Calculated properties

Calculations on Y3Mg3Ag2Zn (space group P-62m) with r²SCAN yield an imaginary part of the interband dielectric function at 0.5 eV of 88, an imaginary part of the interband dielectric function at 0.75 eV of 44, an imaginary part of the interband dielectric function at 1 eV of 26, an imaginary part of the interband dielectric function at 1.25 eV of 26, an imaginary part of the interband dielectric function at 1.5 eV of 24 and an imaginary part of the interband dielectric function at 2 eV of 15.